{"compound": "ZrBeZn", "space_group": "P63/mmc", "method": "r²SCAN", "N(EF) [per eV per atom]": 0.558}
{"compound": "Ni4Ge3P9", "space_group": "R3", "method": "r²SCAN", "N(EF) [per eV per atom]": 0.349}
{"compound": "Cd2 Ir1", "space_group": "P4/mmm", "method": "r²SCAN", "N(EF) [per eV per atom]": 0.36}
{"compound": "Mn4 N5 W1", "space_group": "I-4", "method": "r²SCAN", "N(EF) [per eV per atom]": 0.34}
{"compound": "Na1 Te1", "space_group": "P63/mmc", "method": "r2SCAN+rVV10", "N(EF) [per eV per atom]": 0.431}
{"compound": "Eu1 Mn1 O2", "space_group": "P4/mmm", "method": "r²SCAN", "N(EF) [per eV per atom]": 1.04}
{"compound": "Br5 K2 Pd1", "space_group": "P4/mmm", "method": "r2SCAN+rVV10", "N(EF) [per eV per atom]": 0.172}
{"compound": "Cr1 F6 Rb1 V1", "space_group": "Imma", "method": "r²SCAN", "N(EF) [per eV per atom]": 0.308}